Computed values

When CaBiNiTaO6 (Pc) is calculated with DFT-HSE06, the energy of formation is -2.27 eV/atom.